FeBiF₆ (R3̄, rhombohedral) was studied in r2SCAN+U, where its conventional cell volume (hexagonal axes) equals 364.3 Å³, its number of formula units Z equals 3 and its volume per atom equals 15.18 Å³.

Within SevenNet-0 (machine-learned potential), CaGeIn₄O₈ (R3m, rhombohedral) is found to have a conventional cell volume (hexagonal axes) of 611.7 Å³, a number of atoms in the cell of 42 and a volume per atom of 14.56 Å³.

Within PET-OMat (a learned potential that was trained on PBE), at its own relaxed structure and not DFT's, YGa (Cmcm) is found to have a conventional cell volume of 192.8 Å³ and a number of formula units Z of 4.

rock salt YS was studied in SCAN, where its conventional cell volume equals 168.0 Å³ and its number of formula units Z equals 4.

Within LDA, InK₂H₅ (P4/mmm, tetragonal) is found to have a conventional cell volume (8 atoms) of 127.0 Å³.

Within r2SCAN+U, MoV₂O₆ (P2₁/c, monoclinic) is found to have a conventional cell volume of 187.6 Å³ and a number of formula units Z of 2.

Within GGA-PBE, GaTiSb (Fdd2, orthorhombic) is found to have a conventional cell volume (Z = 8) of 451.4 Å³.

Within GFN1-xTB (tight binding), c-BN is found to have a conventional cell volume of 47.12 Å³, a number of atoms in the cell of 8 and a volume per atom of 5.890 Å³.